Computed values

We ran GGA-PBEsol on Zn<sub>5</sub>S<sub>4</sub>Se (Imm2, #44) and found that its volume of the conventional unit cell is 396.7 Å³, its number of formula units Z is 2 and its volume per atom is 19.84 Å³.
When BaLaNi<sub>2</sub>Sb<sub>2</sub> (P-3m1, #164) is calculated with r2SCAN+rVV10, the volume of the conventional unit cell is 153.6 Å³ and the number of atoms in the cell is 6.
We ran GGA-PBEsol on Ru (Fm-3m, #225) and found that its volume of the conventional unit cell is 53.14 Å³ and its number of atoms in the cell is 4.
When BeRh2S4 (Fd-3m) is calculated with r²SCAN, the volume of the conventional unit cell is 906.6 Å³, the number of formula units Z is 8 and the volume per atom is 16.19 Å³.